Computed values

r²SCAN with HSE06 band edges run on monoclinic Ba₂LaTaO₆ (C2/m), Y incorporated on the Ba sublattice (Y_Ba) (remark: further charges may be stable) finished: 300 K emission peak width (FWHM) for capture of a VBM hole by the 0 charge state = 0.65 eV
DD-RSH-CAM run on molybdenite (MoS₂) (P6₃/mmc), N in an interstitial position (Nᵢ) finished: 300 K emission peak width (FWHM) for capture of a VBM hole by the -1 charge state = 0.17 eV
r²SCAN with HSE06 band edges run on monoclinic Bi₁₀Mo₃O₂₄ (C2), Sn incorporated on the Bi sublattice (Sn_Bi), site 4c at 0.24 0.48 0.81 finished: PL band width W(300 K) for electron capture by the 0 state = 0.63 eV
r²SCAN with HSE06 band edges run on orthorhombic Zn₂VN₃ (Cmc2₁), Ni incorporated on the Zn sublattice (Ni_Zn) (remark: further charges may be stable) finished: PL band width W(300 K) for electron capture by the +1 state = 0.37 eV
r²SCAN with HSE06 band edges run on orthorhombic Cd₂SiAs₄ (Pnma), As vacancy (V_As), site 4c at 0.1 0.25 0.96 (remark: further charges may be stable) finished: 300 K emission peak width (FWHM) for capture of a VBM hole by the -2 charge state = 0.23 eV
r²SCAN with HSE06 band edges run on rhombohedral NaLuS₂ (R3̄m), Lu vacancy (V_Lu) (remark: further charges may be stable) finished: PL band width W(300 K) for electron capture by the -2 state = 0.43 eV
r²SCAN with HSE06 band edges run on tetragonal CaZrV₂O₈ (I4̄m2), N incorporated on the O sublattice (N_O), site 8i at 0.2 0 0.66 (remark: further charges may be stable) finished: PL band width W(300 K) for electron capture by the 0 state = 0.67 eV
hybrid DFT (HSE06) run on 6H-ZnS (P6₃mc), Fe incorporated on the Zn sublattice (Fe_Zn), site 2b at 1/3 2/3 0.83 finished: PL band width W(300 K) for electron capture by the +1 state = 0.34 eV
r²SCAN with HSE06 band edges run on kappa-Al₂O₃, Co incorporated on the Al sublattice (Co_Al), site 4a at 0.18 0.66 0.01 finished: PL band width W(300 K) for electron capture by the +1 state = 0.70 eV
r²SCAN with HSE06 band edges run on orthorhombic Tm₃B₅O₁₂ (Pmna), Zr incorporated on the Tm sublattice (Zr_Tm), site 4e at 0.13 0 0 finished: 300 K emission peak width (FWHM) for capture of a VBM hole by the 0 charge state = 0.73 eV
r²SCAN with HSE06 band edges run on BaGeOF4 (Pbcm), N on O's site finished: PL band width W(300 K) for electron capture by the 0 state = 0.75 eV
r²SCAN with HSE06 band edges run on double perovskite La₂MgTiO₆, N incorporated on the O sublattice (N_O), site 4e at 0.26 0.71 0.04 (remark: further charges may be stable) finished: PL band width W(300 K) for electron capture by the 0 state = 0.64 eV
r²SCAN with HSE06 band edges run on tetragonal Sr₂TeF₂ (I4/mmm), interstitial F (Fᵢ) finished: PL band width W(300 K) for electron capture by the 0 state = 0.56 eV
r²SCAN with HSE06 band edges run on delafossite YCuO₂ (R3̄m), Cu on the Y site (Cu_Y) (remark: further charges may be stable) finished: PL band width W(300 K) for electron capture by the -1 state = 0.54 eV
r²SCAN+rVV10 with HSE06 band edges run on monoclinic Na₃SiSe₄ (P2₁/c), Si vacancy (V_Si), site 4e at 0.11 0.22 0.03 (remark: further charges may be stable) finished: 300 K emission peak width (FWHM) for capture of a VBM hole by the -1 charge state = 0.49 eV
r²SCAN with HSE06 band edges run on ternary skutterudite Rh₂Ge₃Se₃ (R3̄), Ge vacancy (V_Ge), site 18f at 0.01 0.17 0.84 (remark: further charges may be stable) finished: PL band width W(300 K) for electron capture by the -1 state = 0.18 eV
r²SCAN+rVV10 with HSE06 band edges run on orthorhombic KNaTe (Pnma), Na on the K site (Na_K) finished: PL band width W(300 K) for electron capture by the +1 state = 0.34 eV
r²SCAN with HSE06 band edges run on tetragonal Y₂O₂Te (I4/mmm), interstitial Y (Yᵢ) (remark: further charges may be stable) finished: PL band width W(300 K) for electron capture by the +3 state = 0.36 eV
r²SCAN+rVV10 with HSE06 band edges run on 2H-WSe₂ (P6₃/mmc), H in an interstitial position (Hᵢ) finished: 300 K emission peak width (FWHM) for capture of a VBM hole by the 0 charge state = 0.24 eV
r²SCAN with HSE06 band edges run on orthorhombic MgSiP₂ (Pna2₁), Mg vacancy (V_Mg) (remark: further charges may be stable) finished: PL band width W(300 K) for electron capture by the -1 state = 0.29 eV
r²SCAN with HSE06 band edges run on trigonal Mg₄Sb₂O₉ (P3̄c1), Sb on the Mg site (Sb_Mg), site 4d at 1/3 2/3 0.02 (remark: further charges may be stable) finished: 300 K emission peak width (FWHM) for capture of a VBM hole by the +1 charge state = 0.63 eV
hybrid DFT (HSE06) run on cubic Sc2O3 (Ia-3), Zr on Sc's site, site 8a at 0 0 0 finished: 300 K emission peak width (FWHM) for capture of a VBM hole by the 0 charge state = 0.68 eV
r²SCAN+rVV10 with HSE06 band edges run on tetragonal CaGa₂Se₄ (I422), Ni incorporated on the Ga sublattice (Ni_Ga) finished: PL band width W(300 K) for electron capture by the 0 state = 0.39 eV
r²SCAN with HSE06 band edges run on orthorhombic MgGeN2 (Pna21), Ge on N's site, site 4a at 0.1 0.14 0.41 (remark: further charges may be stable) finished: 300 K emission peak width (FWHM) for capture of a VBM hole by the -1 charge state = 0.47 eV